formula & space group & theory & result \\
\hline
α-VO(SO4) & P4/n & r2SCAN+U+rVV10 & site moments (V) 0.73 μB \\
Ra₄Co₃O₁₀ & #14 & r2SCAN meta-GGA & computed band gap 0.50 eV \\